SevenNet-0 (machine-learned potential) predicts that orthorhombic Li1 Na3 S4 [Amm2] (remark: doubtful: it relaxed to a cell whose proportions differ from the given one's by over 8%) has a formation enthalpy of -0.80 eV per atom.
r2SCAN gives cubic Ca6 O8 Ti1 [Fm-3m] (spin-unpolarized) a formation enthalpy of -3.28 eV per atom.
r2SCAN predicts that Al4Te3Se3 [Cm] has a formation enthalpy of -0.79 eV per atom.
r2SCAN gives Pu(BH4)2 [R-3m] a formation enthalpy of -0.29 eV per atom.